| compound | space group | method | result |
|---|---|---|---|
| CuAu-I-type GaAs₀.₅Sb₀.₅ | - | PBE+D3(BJ) | cell volume 103.8 Å³; number of atoms in the cell 4 |
| monoclinic BaSiP₂ | C2/c | r2SCAN | unit cell volume (64 atoms) 1589 Å³ |
| rhombohedral AlCu | R-3m | r2SCAN | unit cell volume (hexagonal axes, 6 atoms) 79.94 Å³ |
| MnFeRhCl6 | P21212 | r2SCAN+rVV10 | cell volume 371.5 Å³; number of formula units Z 2 |
| hexagonal SrPdPb | P-62m | r2SCAN | unit cell volume (9 atoms) 232.3 Å³ |
| cubic MgYIr₄ | F-43m | PBEsol | unit cell volume 405.3 Å³; number of formula units Z 4 |
| BaSrHf2Pd4Bi4 | R3m | PBEsol | cell volume (hexagonal axes) 925.7 Å³; number of atoms in the cell 36 |
| monoclinic AlNbO₄ | P2/c | MACE-MPA-0 (machine-learned potential) | cell volume (12 atoms) 125.7 Å³ |
| wurtzite CdS | - | PBEsol | volume of the conventional unit cell 98.83 Å³; number of atoms in the cell 4 |
| hexagonal Pd₆As₂P | P-62m | r2SCAN | volume of the conventional unit cell 136.2 Å³; number of formula units Z 1 |
| cubic Nb₂VMo | F-43m | PBEsol | volume of the conventional unit cell 251.0 Å³; number of atoms in the cell 16; volume per atom 15.69 Å³ |
| monoclinic TaAu₆Ni₂ | C2/m | PBEsol | conventional cell volume 280.5 Å³; number of formula units Z 2; volume per atom 15.58 Å³ |
| trigonal TlAu₁₈Al₁₇S₃₆ | P-3m1 | B3LYP | unit-cell volume 1491 Å³; number of formula units Z 1 |
| Ca2H3Br | P-3m1 | LDA | conventional cell volume (Z = 1) 82.87 Å³ |
| orthorhombic NaSrSn₂ | Cmcm | r2SCAN | volume of the conventional unit cell (16 atoms) 504.5 Å³ |
| cubic KPtAs | P2₁3 | r2SCAN+rVV10 | unit cell volume 294.6 Å³; number of formula units Z 4 |